Calculated properties

Q: What does DFT-PBEsol give for rock-salt NaCl?
A: The unit cell volume (8 atoms) is 176.6 Å³.

Q: What does DFT-r2SCAN give for Rh₄Fe in I4/m, no. 87?
A: The unit cell volume is 135.2 Å³ and the number of formula units Z is 2.

Task: estimate the r2SCAN+U result for FeHfS₃O₁₂ in Cc, no. 9.
Answer: unit cell volume (Z = 4) 999.6 Å³ and volume per atom 14.70 Å³

Q: What does DFT-PBEsol give for ZrNbO4 in R-3m?
A: The unit cell volume (hexagonal axes) is 187.2 Å³ and the number of formula units Z is 3.

Q: What does BEEF-vdW give for SnPtSr in P4/nmm, no. 129?
A: The unit cell volume is 168.6 Å³ and the number of formula units Z is 2.

Q: What does DFT (LDA) give for stannite HgCu₂GeTe₄ in I4̄2m, no. 121?
A: The unit cell volume (Z = 2) is 442.4 Å³ and the volume per atom is 27.65 Å³.

Q: What does DFT-r2SCAN give for Cu₂GeHfO₄ in P3̄m1, no. 164?
A: The unit cell volume (8 atoms) is 108.5 Å³ and the volume per atom is 13.56 Å³.

Q: What does DFT-r2SCAN give for ordered Ta₀.₂Nb₀.₈C in Immm, no. 71?
A: The unit cell volume is 224.4 Å³ and the number of atoms in the cell is 20.

Task: estimate the DFT-r2SCAN result for Mg4Pd2Ag3 in P-3m1.
Answer: unit cell volume (Z = 1) 152.2 Å³ and volume per atom 16.91 Å³

Task: estimate the SevenNet-l3i5 (machine-learned potential) result for SrRbCO₃F in P6̄m2, no. 187.
Answer: unit cell volume (7 atoms) 121.1 Å³

Q: What does DFT-r2SCAN give for AlGa₂Ni₆ in C2/m, no. 12?
A: The unit cell volume is 205.8 Å³ and the number of formula units Z is 2.

Q: What does PET-OMat-S (machine-learned potential) give for Ir₂Co₃Si₁₀ in R3̄m, no. 166?
A: The unit cell volume (hexagonal axes, 45 atoms) is 629.7 Å³.

Task: estimate the r2SCAN+U+rVV10 result for ReVBr₆ in P4₂/m, no. 84.
Answer: unit cell volume (Z = 2) 480.5 Å³

Task: estimate the PET-OMat-S (machine-learned potential) result for Cs2Ge2Br3I3 in Cm.
Answer: unit cell volume 860.3 Å³, number of formula units Z 2 and volume per atom 43.02 Å³

Task: estimate the r2SCAN+rVV10 result for C18H12N6O4Zn in C2.
Answer: unit cell volume 838.9 Å³ and number of formula units Z 2

Q: What does DFT-PBE give for Zr₂Sr₂Se₃Te₃ in Amm2, no. 38?
A: The unit cell volume is 651.0 Å³, the number of atoms in the cell is 20 and the volume per atom is 32.55 Å³.

Task: estimate the DFT-r2SCAN result for layered perovskite strontium pyroniobate in Cmc2₁, no. 36.
Answer: unit cell volume 611.8 Å³ and number of atoms in the cell 44

Task: estimate the r2SCAN+rVV10 result for GdNa₂KI₆ in C2, no. 5.
Answer: unit cell volume (Z = 2) 839.8 Å³ and volume per atom 41.99 Å³

Task: estimate the DFT-r2SCAN result for GaSc₂Cu₃O₆ in P6₃/mcm, no. 193.
Answer: unit cell volume 290.9 Å³ and number of formula units Z 2

Task: estimate the r2SCAN+rVV10 result for AgCrS₂O₈ in C2/m, no. 12.
Answer: unit cell volume 289.2 Å³ and number of atoms in the cell 24

Q: What does rVV10 give for SiP in R3m?
A: The unit cell volume (hexagonal axes, Z = 6) is 251.8 Å³.

Task: estimate the DFT-PBEsol result for Al₃Ag in Pm3̄m, no. 221.
Answer: unit cell volume 65.65 Å³ and number of atoms in the cell 4

Q: What does DFT-r2SCAN give for Ag₂PtY₅ in Pbam, no. 55?
A: The unit cell volume (16 atoms) is 412.8 Å³.

Q: What does HSE06+D3 give for AgPdI₃O₉ in P1̄, no. 2?
A: The unit cell volume (28 atoms) is 423.9 Å³.